We ran r²SCAN+rVV10 on P-3m1 SnSe2(0001) on P63/mmc MoSe2(0001) and found that its work of separation W$_{sep}$ is 0.274 J m-2, its shortest distance across the interface is 3.60 Å and its interface dipole barrier is 0.171 eV.
We ran r²SCAN+rVV10 on Pm-3m TiRu(100) on Pbcn Mo2C(111) and found that its work of separation W$_{sep}$ is 4.73 J m-2, its shortest distance across the interface is 2.13 Å and its work function of TiRu minus that of Mo$_{2}$C is -0.185 eV.
When AgCl(100) (Fm$\bar{3}$m) deposited on PbCl$_{2}$(001) (Pnma) is calculated with r²SCAN+rVV10, the work of separation W$_{sep}$ is 0.468 J m-2, the shortest distance across the interface is 2.70 Å and the interface dipole barrier is 0.582 eV.
We ran r²SCAN+rVV10 on SnO$_{2}$(110) (P4$_{2}$/mnm) deposited on In$_{2}$Si$_{2}$O$_{7}$(010) (C2/m) and found that its work of separation W$_{sep}$ is 0.88 J m-2, its shortest distance across the interface is 2.14 Å and its interface dipole barrier is -0.73 eV.
We ran r²SCAN+rVV10 on CdO(100) (Fm$\bar{3}$m) deposited on GaAs(110) (F$\bar{4}$3m) and found that its work of separation W$_{sep}$ is 0.707 J m-2 and its shortest distance across the interface is 1.86 Å.
We ran r²SCAN+rVV10 on Ibam Ti6Ge5(010) on Fd-3m HfMo2(110) and found that its work of separation W$_{sep}$ is 4.78 J m-2, its shortest distance across the interface is 2.59 Å and its work function of Ti$_{6}$Ge$_{5}$ minus that of HfMo$_{2}$ is -0.124 eV.
We ran r²SCAN+rVV10 on BaSiN$_{2}$(010) (Cmce) deposited on OsAs$_{2}$(010) (Pnnm) and found that its work of separation W$_{sep}$ is 0.677 J m-2, its shortest distance across the interface is 3.32 Å and its interface dipole barrier is -3.40 eV.
When Fm-3m Li2O(111) on Pnma Sr2Sn(100) is calculated with r²SCAN+rVV10, the work of separation W$_{sep}$ is 0.594 J m-2, the shortest distance across the interface is 2.47 Å and the interface dipole barrier is -1.47 eV.
When Im-3m Na(110) on P4/mbm Nb3B2(100) is calculated with r²SCAN+rVV10, the work of separation W$_{sep}$ is 1.41 J m-2, the shortest distance across the interface is 2.84 Å and the work function of Na minus that of Nb$_{3}$B$_{2}$ is -1.00 eV.
We ran r²SCAN+rVV10 on Pm-3n V3Sn(100) on Fm-3m TiN(100) and found that its work of separation W$_{sep}$ is 2.61 J m-2, its shortest distance across the interface is 1.96 Å and its work function of V$_{3}$Sn minus that of TiN is 0.755 eV.
When Tm(0001) (P6$_{3}$/mmc) deposited on As(0001) (R$\bar{3}$m) is calculated with r²SCAN+rVV10, the work of separation W$_{sep}$ is 2.77 J m-2, the shortest distance across the interface is 2.67 Å and the work function of Tm minus that of As is -1.10 eV.
When Fm-3m Cu(100) on Cmcm ZrSi2(010) is calculated with r²SCAN+rVV10, the work of separation W$_{sep}$ is 4.25 J m-2, the shortest distance across the interface is 2.37 Å and the work function of Cu minus that of ZrSi$_{2}$ is 0.420 eV.
When GdSb(100) (Fm$\bar{3}$m) deposited on Y$_{2}$BiO$_{2}$(001) (I4/mmm) is calculated with r²SCAN+rVV10, the work of separation W$_{sep}$ is 1.60 J m-2, the shortest distance across the interface is 3.08 Å and the work function of GdSb minus that of Y$_{2}$BiO$_{2}$ is 0.0376 eV.
We ran r²SCAN+rVV10 on PrHg(111) (Pm$\bar{3}$m) deposited on TaIr$_{3}$(111) (Pm$\bar{3}$m) and found that its work of separation W$_{sep}$ is 3.22 J m-2, its shortest distance across the interface is 2.81 Å and its work function of PrHg minus that of TaIr$_{3}$ is -1.85 eV.
We ran r²SCAN+rVV10 on PaAs$_{2}$(001) (P4/nmm) deposited on LaOCl(001) (P4/nmm) (remark: this method failed a lab check: work of separation) and found that its work of separation W$_{sep}$ is 0.94 J m-2.
We ran r²SCAN+rVV10 on Al(001)/MoSi$_{2}$(101) and found that its work of separation W$_{sep}$ is 2.53 J m-2, its work of adhesion (lesser of the work of separation and twice the metal surface energy) is 2.39 J m-2, its angle of contact is 0 ° and its interfacial distance is 1.67 Å.